| formula | space group | method | result |
|---|---|---|---|
| tetragonal ordered Rb0.5K0.5CaSb | P4mm | r2SCAN | conventional cell volume (6 atoms) 240.9 Å³ |
| tetragonal TbOs2Si2 | I4/mmm | r2SCAN | cell volume V 167.0 Å³; number of formula units Z 2 |